First-principles data

[r2SCAN] AlZr4Si (space group No. 124): mass density = 5.76 g/cm3, E_compound − E_competing phases = 24 meV atom⁻¹, cohesive energy of the solid = 5.76 eV per atom, electronic density of states at the Fermi level N(EF) = 0.73 per eV per atom
[r2SCAN+rVV10] Bi6AgS9 (space group No. 12): mass density = 6.81 g/cm3, E_compound − E_competing phases = 49 meV atom⁻¹, cohesive energy of the solid = 3.26 eV per atom, electronic density of states at the Fermi level N(EF) = 0.23 per eV per atom
[r2SCAN+rVV10] HfGe2O6 (space group No. 162): mass density = 7.55 g/cm3, E_compound − E_competing phases = 34 meV atom⁻¹, cohesive energy of the solid = 6.08 eV per atom
[r2SCAN+rVV10] In3SbTe3 (space group No. 160): mass density = 5.70 g/cm3, E_compound − E_competing phases = 13 meV atom⁻¹, cohesive energy of the solid = 2.97 eV per atom
[r2SCAN] Cd2B2O5 (space group P-1): mass density = 5.14 g/cm3, E_compound − E_competing phases = -3 meV atom⁻¹, cohesive energy of the solid = 5.25 eV per atom
[r2SCAN] Li4Ga3H16B (space group No. 8): mass density = 1.74 g/cm3, E_compound − E_competing phases = 30 meV atom⁻¹, cohesive energy of the solid = 2.62 eV per atom
[r2SCAN] Lu2GeMoO8 (space group No. 82): mass density = 7.82 g/cm3, E_compound − E_competing phases = -21 meV atom⁻¹, cohesive energy of the solid = 6.28 eV per atom
[r2SCAN] Cr3Co2LuS8 (space group No. 166): mass density = 4.53 g/cm3, E_compound − E_competing phases = 53 meV atom⁻¹, cohesive energy of the solid = 4.52 eV per atom
[r2SCAN] PNH3Cl3 (space group No. 8): mass density = 1.69 g/cm3, E_compound − E_competing phases = 125 meV atom⁻¹, cohesive energy of the solid = 2.96 eV per atom
[r2SCAN+rVV10] Li7N2Br (space group Amm2): mass density = 2.05 g/cm3, cohesive energy of the solid = 2.89 eV per atom
[r2SCAN+D4] Ge2H2O3 (space group No. 148): mass density = 3.34 g/cm3, E_compound − E_competing phases = 161 meV atom⁻¹
[r2SCAN] Pt2SrGe2 (space group No. 129): mass density = 10.51 g/cm3, E_compound − E_competing phases = 9 meV atom⁻¹, cohesive energy of the solid = 5.03 eV per atom, electronic density of states at the Fermi level N(EF) = 0.42 per eV per atom
[r2SCAN] UThC2 (space group No. 141): mass density = 11.78 g/cm3, E_compound − E_competing phases = 43 meV atom⁻¹, cohesive energy of the solid = 6.98 eV per atom, electronic density of states at the Fermi level N(EF) = 0.62 per eV per atom
[r2SCAN] ScCo4Pd (space group P63mc): mass density = 8.22 g/cm3, E_compound − E_competing phases = 77 meV atom⁻¹, cohesive energy of the solid = 4.73 eV per atom, electronic density of states at the Fermi level N(EF) = 0.65 per eV per atom
[PBE] ordered W0.5Mo0.5B (space group No. 38): mass density = 11.98 g/cm3, E_compound − E_competing phases = 5 meV atom⁻¹, cohesive energy of the solid = 7.24 eV per atom, electronic density of states at the Fermi level N(EF) = 0.44 per eV per atom
[r2SCAN] AlCoSi (space group No. 62): mass density = 5.06 g/cm3, cohesive energy of the solid = 4.64 eV per atom, electronic density of states at the Fermi level N(EF) = 0.281 per eV per atom
[r2SCAN] Mg2Co2O(OH)7 (space group Pm): mass density = 3.42 g/cm3, E_compound − E_competing phases = 41 meV atom⁻¹, cohesive energy of the solid = 4.24 eV per atom
[r2SCAN+U] NaW2O6 (space group Immm): mass density = 7.28 g/cm3, E_compound − E_competing phases = -2 meV atom⁻¹, electronic density of states at the Fermi level N(EF) = 0.16 per eV per atom
[r2SCAN] Cd2GeSi3As4 (space group P1): mass density = 4.83 g/cm3, E_compound − E_competing phases = 50 meV atom⁻¹, cohesive energy of the solid = 3.26 eV per atom
[PBEsol] rocksalt scandium monoarsenide (space group No. 225), +1.2% equibiaxial strain in (001): mass density = 4.926 g/cm3, average nearest-neighbour interatomic distance = 2.696 Å, min. As–1NN distance = 2.696 Å, distance from arsenic to the furthest atom in its first coordination sphere = 2.738 Å, lattice strain Δd/d0 of the (001) planes = -0.352 %
[r2SCAN] AlSrNaTeO6 (space group No. 216): mass density = 5.39 g/cm3, E_compound − E_competing phases = 38 meV atom⁻¹, cohesive energy of the solid = 4.86 eV per atom
[PBEsol] AgMgPdSn (space group F-43m): mass density = 8.480 g/cm3, average nearest-neighbour interatomic distance = 2.832 Å, cell length a = 6.541 Å, mean Ag-site bond distance (CN = 8) = 2.832 Å
[r2SCAN] silver tetracyanoborate (space group No. 215): mass density = 1.95 g/cm3, E_compound − E_competing phases = 585 meV atom⁻¹, cohesive energy of the solid = 5.56 eV per atom [experiment: density 1.964 g/cm³ (cubic, X-ray density)]
[r2SCAN] LaB2N3 (space group Cmc21): mass density = 4.53 g/cm3, E_compound − E_competing phases = 71 meV atom⁻¹, cohesive energy of the solid = 6.54 eV per atom
[PBE] Os3V (space group No. 221): mass density = 18.29 g/cm3, E_compound − E_competing phases = 60 meV atom⁻¹, cohesive energy of the solid = 7.71 eV per atom, electronic density of states at the Fermi level N(EF) = 1.12 per eV per atom
[r2SCAN+U] NiF3 (space group P6/mmm): mass density = 3.52 g/cm3, E_compound − E_competing phases = 62 meV atom⁻¹, electronic density of states at the Fermi level N(EF) = 0.19 per eV per atom
[PBE] Pt4Cu3CaO12 (space group No. 204): mass density = 9.14 g/cm3, E_compound − E_competing phases = 72 meV atom⁻¹, cohesive energy of the solid = 4.33 eV per atom
[PBEsol] Th3B2C3 (space group No. 10): mass density = 10.13 g/cm3, electronic density of states at the Fermi level N(EF) = 0.33 per eV per atom [experiment: density 9.94 g/cm³ (from unit cell)]
[PBEsol] Sn2TaHf3B4 (space group No. 156): mass density = 11.80 g/cm3, electronic density of states at the Fermi level N(EF) = 0.29 per eV per atom
[r2SCAN+U+rVV10] MnCuTl2Cl6 (space group No. 65): mass density = 5.29 g/cm3, E_compound − E_competing phases = 14 meV atom⁻¹, electronic density of states at the Fermi level N(EF) = 0.16 per eV per atom
[r2SCAN+rVV10] tin hexaselenohypodiphosphate (space group No. 148): mass density = 4.71 g/cm3, E_compound − E_competing phases = 48 meV atom⁻¹, cohesive energy of the solid = 3.28 eV per atom [experiment: Sn2P2Se6 (phase not stated): density 5.08 g/cm³ (monoclinic)]
[r2SCAN] ZnCa2N2 (space group No. 139): mass density = 3.61 g/cm3, E_compound − E_competing phases = -120 meV atom⁻¹, cohesive energy of the solid = 3.91 eV per atom